DFT results

When ZnNiScO4 (C2/c, no. 15) is calculated with r2SCAN+U, the elastic stiffness C11 is 246 GPa, the elastic stiffness C12 is 149 GPa, the elastic stiffness C13 is 134 GPa, the elastic stiffness C22 is 229 GPa, the elastic stiffness C23 is 128 GPa and the elastic stiffness C33 is 234 GPa. When NaCrTiO4 (Imma) is calculated with r2SCAN+U, the magnetic moment per atom is 0.00 μB/atom.